Within r2SCAN with HSE06 band edges, Zr vacancy in ZrCoBi (F-43m) (remark: further charges may be stable) is found to have a number of unpaired electrons in the 0 charge state of 2, a number of unpaired electrons in the -1 charge state of 3, a number of unpaired electrons in the -3 charge state of 1 and a number of unpaired electrons in the -4 charge state of 0.00.

Mg-site Co (Co_Mg) in chalcopyrite magnesium germanium phosphide was studied in r2SCAN with HSE06 band edges, where its number of unpaired electrons in the +1 charge state equals 2, its number of unpaired electrons in the 0 charge state equals 3 and its number of unpaired electrons in the -1 charge state equals 2.

Within r2SCAN with HSE06 band edges, interstitial O in LaV2O6(IO3) (Pbcm) (remark: further charges may be stable) is found to have a number of unpaired electrons in the +4 charge state of 2, a number of unpaired electrons in the +2 charge state of 0.00, a number of unpaired electrons in the 0 charge state of 0.00 and a number of unpaired electrons in the -2 charge state of 0.00.

Within r2SCAN+rVV10 with HSE06 band edges, Se on Zn's site in Zn4TeSe3 (P-43m) (remark: further charges may be stable) is found to have a number of unpaired electrons in the +2 charge state of 0.00, a number of unpaired electrons in the +1 charge state of 1, a number of unpaired electrons in the 0 charge state of 0.00 and a number of unpaired electrons in the -2 charge state of 0.00.

Within r2SCAN with HSE06 band edges, an O self-interstitial (O_i) in lutetium pyrogermanate (P-1, No. 2) (remark: further charges may be stable) is found to have a number of unpaired electrons in the 0 charge state of 0.00, a number of unpaired electrons in the -1 charge state of 1 and a number of unpaired electrons in the -2 charge state of 0.00.

Li-site vanadium in K2LiInAs2 (Cmce, No. 64) was studied in r2SCAN+rVV10 with HSE06 band edges, where its number of unpaired electrons in the +2 charge state equals 2, its number of unpaired electrons in the +1 charge state equals 3 and its number of unpaired electrons in the 0 charge state equals 4.

A Ca antisite on the Ge site (Ca_Ge) in CaGeSiO5 (C2/c, No. 15) was studied in r2SCAN with HSE06 band edges, where its number of unpaired electrons in the -1 charge state equals 1 and its number of unpaired electrons in the -2 charge state equals 0.00.

Within r2SCAN with HSE06 band edges, Sn-site Cr (Cr_Sn) in LiNbO3-type zinc metastannate (R3c, No. 161) is found to have a number of unpaired electrons in the +2 charge state of 0.00, a number of unpaired electrons in the +1 charge state of 1, a number of unpaired electrons in the 0 charge state of 2 and a number of unpaired electrons in the -1 charge state of 3.

O-site N (N_O) in barium borophosphate (P3_221, No. 154) (Wyck. 6c, x/a = 0.14, y/b = 0.32, z/c = 0.96) was studied in r2SCAN with HSE06 band edges, where its number of unpaired electrons in the 0 charge state equals 1 and its number of unpaired electrons in the -1 charge state equals 0.00.

A missing O atom (v_O) in BaNiO2 (Cmcm, No. 63) was studied in r2SCAN with HSE06 band edges, where its number of unpaired electrons in the +1 charge state equals 1 and its number of unpaired electrons in the -1 charge state equals 1.

Within r2SCAN with HSE06 band edges, Ga-site Mn (Mn_Ga) in Sr3Ga3SbSi2O14 (P321, No. 150) (remark: further charges may be stable) is found to have a number of unpaired electrons in the +2 charge state of 2, a number of unpaired electrons in the +1 charge state of 3, a number of unpaired electrons in the 0 charge state of 4, a number of unpaired electrons in the -1 charge state of 5 and a number of unpaired electrons in the -3 charge state of 5.

An Ag self-interstitial (Ag_i) in AgVO3·H2O (Pnma, No. 62) was studied in r2SCAN+rVV10 with HSE06 band edges (remark: further charges may be stable), where its number of unpaired electrons in the +1 charge state equals 0.00 and its number of unpaired electrons in the 0 charge state equals 1.

Within r2SCAN with HSE06 band edges, a missing Ge atom (v_Ge) in ordered MgGe0.5Si0.5N2 (Pmn2_1, No. 31) is found to have a number of unpaired electrons in the -2 charge state of 2, a number of unpaired electrons in the -3 charge state of 1 and a number of unpaired electrons in the -4 charge state of 0.00.

Within r2SCAN+rVV10 with HSE06 band edges, Cl-site S (S_Cl) in ordered MgBr0.5Cl1.5 (R-3m, No. 166) is found to have a number of unpaired electrons in the +3 charge state of 0.00, a number of unpaired electrons in the +1 charge state of 0.00, a number of unpaired electrons in the 0 charge state of 1 and a number of unpaired electrons in the -1 charge state of 0.00.

Al on Zn's site in Sr2ZnSbP (P21/m) was studied in r2SCAN+rVV10 with HSE06 band edges, where its number of unpaired electrons in the +1 charge state equals 0.00 and its number of unpaired electrons in the 0 charge state equals 1.

Within r2SCAN with HSE06 band edges, a Nb self-interstitial (Nb_i) in Mg4Nb2O9 (P-3c1, No. 165) is found to have a number of unpaired electrons in the +5 charge state of 0.00, a number of unpaired electrons in the +4 charge state of 1, a number of unpaired electrons in the +3 charge state of 0.00, a number of unpaired electrons in the +2 charge state of 1, a number of unpaired electrons in the +1 charge state of 0.00 and a number of unpaired electrons in the 0 charge state of 1.

Within r2SCAN with HSE06 band edges, Nb on Si's site in Mg2Si2AsP3 (C2) is found to have a number of unpaired electrons in the +1 charge state of 0.00, a number of unpaired electrons in the 0 charge state of 1 and a number of unpaired electrons in the -1 charge state of 2.

Within r2SCAN with HSE06 band edges, Ag vacancy in BaAg2MgV2O8 (P-3) (remark: further charges may be stable) is found to have a number of unpaired electrons in the 0 charge state of 1 and a number of unpaired electrons in the -1 charge state of 0.00.

Within r2SCAN+rVV10 with HSE06 band edges, Sb-site Se (Se_Sb) in Ba5Sb4 (Cmce, No. 64) (Wyckoff position 8d at (0.2, 0, 0)) is found to have a number of unpaired electrons in the +1 charge state of 0.00, a number of unpaired electrons in the 0 charge state of 1 and a number of unpaired electrons in the -1 charge state of 0.00.

Within r2SCAN+rVV10 with HSE06 band edges, Cd-site Fe (Fe_Cd) in Ag2CdSiTe2Se2 (C2, No. 5) is found to have a number of unpaired electrons in the +1 charge state of 5 and a number of unpaired electrons in the 0 charge state of 4.

A missing N atom (v_N) in Ba4TiN4 (P-1, No. 2) (2i position, fractional coordinates 0.08, 0.64, 0.14) was studied in r2SCAN with HSE06 band edges (remark: further charges may be stable), where its number of unpaired electrons in the +2 charge state equals 1 and its number of unpaired electrons in the +1 charge state equals 0.00.

Within r2SCAN with HSE06 band edges, Cd-site Ag (Ag_Cd) in NaCl-type cadmium sulphide is found to have a number of unpaired electrons in the 0 charge state of 1 and a number of unpaired electrons in the -1 charge state of 0.00.

Within r2SCAN+rVV10 with HSE06 band edges, a missing As atom (v_As) in In3AsSe3 (Cm, No. 8) (remark: further charges may be stable) is found to have a number of unpaired electrons in the 0 charge state of 1 and a number of unpaired electrons in the -1 charge state of 0.00.

An As antisite on the In site (As_In) in InAsS3 (Pnma, No. 62) was studied in r2SCAN+rVV10 with HSE06 band edges (remark: further charges may be stable), where its number of unpaired electrons in the +2 charge state equals 0.00, its number of unpaired electrons in the +1 charge state equals 1 and its number of unpaired electrons in the 0 charge state equals 0.00.